Compound  Symmetry  Theory  Unit cell volume [Å³]  Number of formula units Z  Volume per atom [Å³]
InLaMnS3  Pnma  r2SCAN  591.1  4  24.63